Computed values

## Nb₂Mg₃O₈ (space group C2/m, No. 12)
r2SCAN results
unit-cell volume (Z = 2): 305.0 Å³
volume per atom: 11.73 Å³

## AlCo₄Ni₃ (space group P4/mmm, No. 123)
MS0 results
cell volume: 88.19 Å³
number of formula units Z: 1

## Al₄Fe₅Cr (space group P4/mmm, No. 123)
PET-OMat-S (machine-learned potential) results
cell volume: 116.1 Å³
number of atoms in the cell: 10

## KIr4O8 (space group I4/m)
PBE results
volume of the conventional unit cell (Z = 2): 324.0 Å³
volume per atom: 12.46 Å³